Calculated properties

Ga1 Pt3 Sr2 Zn4 (P-4m2) / r²SCAN / interband ε_2 at 3 eV: 9.0 / interband ε_2 at 5 eV: 4.4
Ag1 Au2 Sn1 Te4 (I-42m) / r2SCAN+rVV10 / interband ε_2 at 3 eV: 8.5 / interband ε_2 at 5 eV: 8.0
Ge2 Hf2 Ti1 (P4/mbm) / PET-OMat-S (machine-learned potential) / modulus of rigidity (Hill average): 75.79 GPa / isotropic Young's modulus in the Voigt–Reuss–Hill (VRH) scheme: 191.0 GPa / C11: 227.0 GPa / C12: 68.06 GPa / C13: 103.9 GPa / C33: 189.5 GPa
Au3 Cu1 Sr2 Zn4 (P-4m2) / r²SCAN / (ρλ)_max (worst transport axis): 23.1 ×10⁻¹⁶ Ω m²
O6 Pd1 Po1 Rb2 (P-3m1) / HSE / computed electronic band gap: 3.18 eV
La2PtAu3Ga4 (P-4m2) / r²SCAN / N(E_F) with SOC: 0.48 per eV per atom
Ca2RuF8 (C2/m) / r²SCAN / ΔE_hull: 0.0 meV per atom / E_coh per atom: 4.82 eV/atom / crystallographic density D_x: 3.73 g cm⁻³
Mg1 Ru1 Th2 Tl1 (P21/m) / r²SCAN / bandwidth of hyperbolic dispersion: 0.00 eV / mean ε2 over 800–2500 nm (interband only, no Drude term): 46